## Mg3CdS4 (P-43m)
DFT-r2SCAN results
remark: signs depend on the cell's orientation
linear EO (Pockels) coefficient r$_{41}$: -0.82 pm/V

## Al$_4$SbAs$_3$ (P$\bar{4}$3m)
r2SCAN and r2SCAN+rVV10 results
remark: signs depend on the cell's orientation
linear EO (Pockels) coefficient r$_{41}$: 0.90 pm/V

## ZnSnAsP (Cc)
DFT-r2SCAN results
remark: signs depend on the cell's orientation
linear EO (Pockels) coefficient r$_{62}$: -0.09 pm/V
linear EO (Pockels) coefficient r$_{53}$: 0.07 pm/V
linear EO (Pockels) coefficient r$_{31}$: 0.03 pm/V
linear EO (Pockels) coefficient r$_{21}$: 0.01 pm/V

## Sr$_2$MgSb$_2$ (Cmc2$_1$)
r2SCAN and r2SCAN+rVV10 results
remark: signs depend on the cell's orientation
linear EO (Pockels) coefficient r$_{23}$: 1.90 pm/V
linear EO (Pockels) coefficient r$_{42}$: 1.21 pm/V
linear EO (Pockels) coefficient r$_{51}$: -0.66 pm/V
linear EO (Pockels) coefficient r$_{33}$: 0.35 pm/V
linear EO (Pockels) coefficient r$_{13}$: 0.11 pm/V

## CuAlTeSe (Cc)
DFT-r2SCAN results
remark: signs depend on the cell's orientation
linear EO (Pockels) coefficient r$_{11}$: 0.62 pm/V
linear EO (Pockels) coefficient r$_{62}$: 0.44 pm/V
linear EO (Pockels) coefficient r$_{21}$: 0.28 pm/V
linear EO (Pockels) coefficient r$_{33}$: -0.12 pm/V